Computed values

Q: What does RPBE give for Ta2SnPbS4 (space group P-6m2) (2 + 2 superlattice) (remark: doubtful: it includes the strain energy of another functional's geometry)?
A: The ΔH_f is -0.74 eV per atom.

Task: estimate the r²SCAN+U result for BaMn₂CmO₆ (space group P4/mmm, no. 123).
Answer: ΔH_f -2.68 eV per atom

Q: What does r²SCAN+rVV10 give for InCsSe₂ (space group I4/mcm, no. 140)?
A: The ΔH_f is -1.13 eV per atom.

Q: What does r2SCAN give for CoReW₂ (space group Cmcm, no. 63)?
A: The ΔH_f is 0.15 eV per atom.